First-principles data

Crystal, Symmetry, Functional, Result
InS, P63/mmc, PBE+D3(BJ), cell volume 211.1 Å³; number of formula units Z 4
Co3 Si1 Ta2, #166, r2SCAN meta-GGA, conventional cell volume (hexagonal axes) 225.5 Å³; number of atoms in the cell 18
As1 In4 S3, #139, r2SCAN meta-GGA, unit cell volume 357.3 Å³; number of atoms in the cell 16
Au2 S4 Si1 Zn1, #31, DFT (PBEsol), unit-cell volume 321.2 Å³; number of atoms in the cell 16
Ag1 Cu4 Sn1, #216, DFT (PBEsol), unit cell volume (Z = 4) 334.1 Å³
Au3 Cs1 S2, #164, DFT (PBE), volume of the conventional unit cell (Z = 1) 201.0 Å³
Bi1 Ge1 Sb1 Te4, #160, DFT-LDA, unit cell volume (hexagonal axes) 639.7 Å³; number of formula units Z 3; volume per atom 30.46 Å³
Mg1 O1, -, PBEsol+D3(BJ), volume of the conventional unit cell 73.08 Å³; number of atoms in the cell 8
Cu1 Si2 Y1 Zn1, #119, DFT (PBE), unit cell volume 165.4 Å³; number of formula units Z 2
Hf2 I2 N1, #165, r2SCAN+rVV10, cell volume 1561 Å³; number of formula units Z 14; volume per atom 22.30 Å³
Au4 Hf1, #139, DFT (PBEsol), unit-cell volume 176.5 Å³; number of formula units Z 2; volume per atom 17.65 Å³
S8 Sn1 W1 Zr2, #156, rev-vdW-DF2, unit-cell volume (Z = 1) 254.9 Å³; volume per atom 21.25 Å³
C1 Mg6 Si1 Ti2, #156, r2SCAN meta-GGA, volume of the unit cell 184.5 Å³; number of formula units Z 1
Na4 O5 Os1, #79, r2SCAN meta-GGA, conventional cell volume 241.4 Å³; number of atoms in the cell 20
PtNiGeSi, Pm, DFT-LDA, volume of the conventional unit cell 109.2 Å³; number of atoms in the cell 8
C₅H₁₁NO₂S, #15, r2SCAN+rVV10, cell volume (Z = 8) 1382 Å³; volume per atom 8.640 Å³